Simulation summary

When Sc4SeS2 (space group R-3m) is calculated with DFT (r2SCAN), the reflectance (450 nm) is 29 %, the reflectance (550 nm) is 42 %, the reflectance (633 nm) is 59 % and the reflectance (650 nm) is 60 %.
When Ir1 Pt3 Si4 Y2 (space group P-4m2) is calculated with DFT (r2SCAN), the absorption of a small sphere in water (400 to 700 nm) is 16 μm²/μm³ and the absorption of a small sphere in water (700 to 1350 nm) is 7.5 μm²/μm³.
When Al1 C1 Hf2 (space group R-3m) is calculated with DFT (r2SCAN) (remark: metallic, and in good metals electrons carry most of the heat), the electronic thermal conductivity by Wiedemann Franz at 300 K is 42 W/(m K), the bulk over shear modulus is 1.39, the longitudinal sound speed is 5.25 km/s, the transverse sound speed is 3.18 km/s, the mean sound speed is 3.52 km/s, the Debye temperature is 411 K and the minimum lattice thermal conductivity is 1.0 W/(m K).
When R-3c Ga2O3(01-12) on R-3 ZnSnF6(01-12) is calculated with r2SCAN+rVV10, the work of separation is 1.01 J/m², the shortest distance across is 1.87 Å and the interface dipole is -2.17 eV.
We ran PBEsol+DMFT on MnSn3O8 (space group R-3m) (on the lattice of MnPt3O8) and found that its largest lasting moment of a d shell in the paramagnet is 3.048 μB and its largest instantaneous moment of a d shell is 3.242 μB.
When Ca1 In2 Rh1(010) (space group Cmcm) is calculated with DFT (r2SCAN), the surface energy is 0.79 J/m².
When Ge3 Si2 (space group Imma) is calculated with DFT (PBEsol), the formation energy is 0.02 eV per atom.
When Co5 Ga7 La1 (space group Imm2) is calculated with DFT (r2SCAN), the field gradient Vzz (La) is 7.31 ×10²¹ V/m², the field gradient's asymmetry (La) is 0.36, the quadrupole coupling size (La) is 36.4 MHz and the highest NQR line (La) is 7.70 MHz.
When electrons in the conduction band of I7 Nb3 Te1 (space group P3m1) is calculated with r2SCAN with spin–orbit coupling (remark: The undoped crystal's own electrons and holes change the coefficient by 10 μV/K or more up to 10¹⁸ per cm³ at 600 K and up to 10¹⁹ at 900 K, and the second set's often at heavier doping and lower temperature too. Those values hang on the gap, and on giving electrons and holes the same relaxation time. r2SCAN usually makes a gap too narrow. HSE06 gives these bands a gap of 1.08 eV), the highest power factor over relaxation time (300 K) is 6.2 ×10¹⁰ W/(m K² s), the highest power factor over relaxation time (600 K) is 12 ×10¹⁰ W/(m K² s) and the highest power factor over relaxation time (900 K) is 13 ×10¹⁰ W/(m K² s).
When TiNi4Pt (space group F-43m) is calculated with DFT (r2SCAN), the sizes of spin moments (with spin-orbit coupling, Ti) is 0.19 μB, the sizes of spin moments (with spin-orbit coupling, Ni) is 0.34 μB and the net spin moment (with spin-orbit coupling) is 1.09 μB per formula unit.
We ran r2SCAN+U and HSE06 on B7 Br1 Cr3 O13 (space group F-43c) (remark: signs depend on the cell's orientation) and found that its piezoelectric strain coefficient (d14) is 5.4 pC/N.
We ran PBEsol+DMFT on Fe1 Ir2 Mo1 (space group P4/mmm) and found that its largest lasting moment of a d shell in the paramagnet is 0.411 μB, its largest instantaneous moment of a d shell is 1.871 μB and its mass enhancement of the quasiparticles is 1.317.
We ran DFT (r2SCAN) on Ba2Mg6Si3 (space group P-62m) and found that its mean Bader basin volume (Ba) is 29.0 Å³, its mean Bader basin volume (Mg) is 10.7 Å³ and its mean Bader basin volume (Si) is 49.2 Å³.
When Ag2 Al6 Fe3 Mn1 (space group I4mm) is calculated with DFT (r2SCAN) (remark: doubtful), the formation energy is -0.18 eV per atom.
When Al9 Ni3 Sc1 (space group R32) is calculated with DFT (r2SCAN), the mean Bader charge (Sc) is 1.45 e.
We ran DFT (r2SCAN) on In1 Rh4 Zn2 Zr1 (space group P4/mmm) and found that its unscreened plasma energy of free electrons is 3.69 eV, its least unscreened plasma energy over polarisations is 3.62 eV, its lowest plasmon is 13.39 eV, its sunlight absorbed by an opaque piece is 47 %, its daylight through a 10 nm film is 20 % and its width of hyperbolic range is 0.00 eV.
When B2 C1 I5 La4 (space group C2/m) is calculated with r2SCAN+rVV10, the elastic constant (C46) is -5.9 GPa.
We ran DFT (r2SCAN) on Au2 In6 Pt1 (space group Immm) and found that its colour CIELAB (L*) is 80, its colour CIELAB (a*) is 1, its colour CIELAB (b*) is -13 and its colour CIELAB (C*) is 13.
When Mg2Zn2SeTe3 (space group P-4m2) is calculated with DFT (PBEsol), the volume is 29.0 Å³ per atom.
When In2 S5 Sn1 (space group P1) is calculated with PET-MAD-S 1.6 (machine-learned potential), the volume is 29.7 Å³ per atom.
We ran DFT (r2SCAN) on Pt2Si (space group I4/mmm) and found that its vibrational free energy (50 K) is 35 meV/atom, its vibrational free energy (100 K) is 31 meV/atom, its vibrational free energy (200 K) is 12 meV/atom, its vibrational free energy (298 K) is -17 meV/atom, its vibrational free energy (600 K) is -147 meV/atom and its vibrational free energy (1000 K) is -379 meV/atom.
When F1 La1 Mo1 O4(001) (space group C2/m) (terminated by O over Mo, from the bulk band edges) is calculated with DFT (r2SCAN), the surface ionization energy is 8.94 eV.
We ran DFT (r2SCAN) on CuAl2-type CrSb2 (space group I4/mcm) (no spin) and found that its formation energy is 0.38 eV per atom.
When amorphous As42Ge23Te35 is calculated with r2SCAN+rVV10 (remark: a learned potential made the glass), the harmonic heat capacity (100 K) is 0.195 J/(g K), the harmonic heat capacity (150 K) is 0.229 J/(g K), the harmonic heat capacity (200 K) is 0.244 J/(g K), the harmonic heat capacity (250 K) is 0.253 J/(g K), the harmonic heat capacity (300 K) is 0.257 J/(g K) and the harmonic heat capacity (400 K) is 0.262 J/(g K).